Calculated properties

PET-OMat-S (machine-learned potential) predicts that La4PtNi2Pd in Pmm2, no. 25 has a cell volume V (Z = 1) of 195.2 Å³.

GGA-PBEsol gives ZrTi2VSi4 in Pmmm, no. 47 a volume of the conventional unit cell of 116.7 Å³, a number of formula units Z of 1 and a volume per atom of 14.58 Å³.

SevenNet-0 (machine-learned potential) predicts that Ba2ZrHfO6 in P4/mmm, no. 123 has a cell volume of 151.2 Å³ and a number of formula units Z of 1.

GGA-PBEsol gives Pd2IrNiGe2 in P-6m2 a conventional cell volume of 83.31 Å³ and a number of formula units Z of 1.

r²SCAN predicts that Y3Mn4Fe4ScO16 in P1 has a conventional cell volume (28 atoms) of 345.8 Å³.

r²SCAN gives KFe2P4 in I4/mmm a unit cell volume (Z = 2) of 235.6 Å³.

r2SCAN+U gives NbV3O4 in P2, no. 3 a cell volume (Z = 1) of 82.08 Å³ and a volume per atom of 10.26 Å³.

r2SCAN+SOC predicts that Pt4Cu in I4/mmm, no. 139 has a unit-cell volume (10 atoms) of 145.7 Å³.

SevenNet-0 (machine-learned potential) predicts that Zr6WPd in I4/mmm, no. 139 has a unit cell volume of 343.0 Å³ and a number of formula units Z of 2.

PET-OMat-S (machine-learned potential) predicts that monoclinic CoGe has a volume of the conventional unit cell of 214.3 Å³ and a number of formula units Z of 8.

PBE+D3(BJ) gives InAlP2 in Pmn2_1, no. 31 a unit-cell volume of 181.3 Å³ and a number of formula units Z of 2.

CHGNet 0.3.0 (machine-learned potential) gives Fe6SnAs in P-6m2, no. 187 a cell volume V (8 atoms) of 103.9 Å³.

r2SCAN+SOC predicts that Mg2Cu3Sb in P-3m1, no. 164 has a unit cell volume (Z = 1) of 97.23 Å³.

LDA predicts that Pt3AgZn2 in P4/mmm, no. 123 has a cell volume V of 84.68 Å³ and a number of formula units Z of 1.

r²SCAN predicts that RbNbO3 in P4mm, no. 99 has a cell volume V (Z = 1) of 81.10 Å³ and a volume per atom of 16.22 Å³.

SevenNet-l3i5 (machine-learned potential) gives LaCuSeSO8 in P3m1 a unit cell volume (Z = 1) of 174.3 Å³.